AuSnSb2 [Cmmm]; r²SCAN+rVV10; interband ε2 (3 eV) 5.4; interband ε2 (5 eV) 3.2
Ru5Mo [#65]; WC; density of states within about 0.2 eV of the Fermi level 1.113 states/eV per atom
ZnRb2H4 [#62]; r²SCAN; hole Frohlich coupling 6.28; mean longitudinal polar phonon 49 meV
Mo4Y4O11 [#55]; HSE06; computed band gap 1.02 eV
LaRhGe [P21/c]; r²SCAN; absorption of a small sphere in water (400 to 700 nm) 13 μm²/μm³; absorption of a small sphere in water (700 to 1350 nm) 4.4 μm²/μm³
cesium nickel tribromide (CsNiBr3) [#194]; r²SCAN+U+rVV10; percent change of axes for 1 percent of volume (a) 0.37; percent change of axes for 1 percent of volume (c) 0.25
MnIO2 [#166]; r²SCAN+U; mean Bader charge (Mn) 1.64 e; mean Bader charge (I) 0.79 e; mean Bader charge (O) -1.21 e
SnFe4Y2Si3 [#38]; PBEsol (remark: doubtful: it relaxed to a cell whose proportions differ from the given one's by over 8%); volume 15.5 Å³/atom
cobalt diphosphide (CoP2) [#14], valence-band holes; HSE06+SOC; Seebeck coefficient at 900 K (doping 1e+18 per cm³) 227 μV/K; Seebeck coefficient at 900 K (doping 1e+19 per cm³) 454 μV/K; Seebeck coefficient at 900 K (doping 1e+20 per cm³) 306 μV/K; Seebeck coefficient at 900 K (doping 1e+21 per cm³) 137 μV/K
InTi2C MAX phase, CB electrons; r²SCAN+SOC (remark: The undoped crystal's own electrons and holes change the coefficient by 10 μV/K or more up to 10²¹ per cm³ at 300 K, up to 10²¹ at 600 K and up to 10²¹ at 900 K, and the second set's often at heavier doping and lower temperature too. Those values, of which some even have their sign reversed, hang on the overlap, and on giving electrons and holes the same relaxation time. r2SCAN can close a real gap. HSE06 gives these bands no gap); Seebeck coefficient at 600 K (doping 1e+18 per cm³) 13 μV/K; Seebeck coefficient at 600 K (doping 1e+19 per cm³) 13 μV/K; Seebeck coefficient at 600 K (doping 1e+20 per cm³) 13 μV/K; Seebeck coefficient at 600 K (doping 1e+21 per cm³) 12 μV/K
AcAlOsO6 [P312]; r²SCAN; mean electron mass 2.90 m_e
Cu2Ge3O8 [#12]; r²SCAN; gap slope with pressure -8.1 meV/GPa; computed gap slope with log volume 1.27 eV; computed least direct gap slope with log volume 1.22 eV; log moment slope with log volume 0.03; hydrostatic bulk modulus 157 GPa
CaMg(HAsO4)2·2H2O [#2]; r²SCAN+rVV10 shifted to the HSE06 gap; refractive index at 589 nm (at 35° from a) 1.62; refractive index at 589 nm (at 11° from c) 1.63; refractive index at 589 nm (at 44° from b) 1.64
RhCoAsO6 [#163], temperature: 300 K; r²SCAN+U; median speed (heat carriers along the worst direction) 2.3 km/s; median lifetime (heat carriers along the worst direction) 16 ps
ZrFe2GeC [Cmcm]; r²SCAN; field gradient Vzz (Ge) 5.51 ×10²¹ V/m²; field gradient's asymmetry (Ge) 0.52; quadrupole coupling size (Ge) 26.1 MHz; highest NQR line (Ge) 4.25 MHz; field gradient Vzz (C) -2.35 ×10²¹ V/m²; field gradient's asymmetry (C) 0.29
MnBi(10-11) (P63/mmc) covered by TaSe3(10-1) (P21/m); r²SCAN+rVV10; work of separation 1.01 J/m²; shortest distance across 2.39 Å; contact potential 1.72 eV
La5Ni2In [I4/mcm]; r²SCAN; net moment 0.07 μB/atom
Pt9YSr2 [#166]; r²SCAN; field gradient Vzz (Sr) -0.52 ×10²¹ V/m²; field gradient's asymmetry (Sr) 0.00; quadrupole coupling size (Sr) 3.84 MHz; highest NQR line (Sr) 0.639 MHz; field gradient Vzz (Y) 10.5 ×10²¹ V/m²; field gradient's asymmetry (Y) 0.00
AlHf4Ge7 [#119]; r²SCAN; field gradient Vzz (Al) -1.88 ×10²¹ V/m²; field gradient's asymmetry (Al) 0.00; quadrupole coupling size (Al) 6.68 MHz; highest NQR line (Al) 2.00 MHz
Mo2Si2Te7 [#5]; r²SCAN+rVV10; volume 30.2 Å³/atom
amorphous Si91B9 oxynitride with 90% N; r²SCAN+rVV10 (remark: a learned potential made the glass); harmonic heat capacity (500 K) 0.975 J/(g K); harmonic heat capacity (600 K) 1.05 J/(g K)
MnCuSrSe3 [#63]; r²SCAN; electrons per atom (filled shells, Cu 3d) 9.7; band centre from the Fermi level (filled shells, Cu 3d) -2.31 eV; electrons per atom (filled shells, Mn 3d) 5.3; band centre from the Fermi level (filled shells, Mn 3d) -3.38 eV; electrons per atom (filled shells, Se 4p) 5.0; band centre from the Fermi level (filled shells, Se 4p) -2.94 eV
CrVH4 [#123], ISPIN = 1; r²SCAN; density 5.07 g/cm³; cohesive energy 2.96 eV/atom; states at Fermi level 0.457 per eV per atom
zinc silicate (Zn2SiO4) [#122], cobalt-on-zinc substitution (Co(Zn)); HSE06; transition level above valence band (+1/0) 1.26 eV; transition level below conduction band (+1/0) 3.47 eV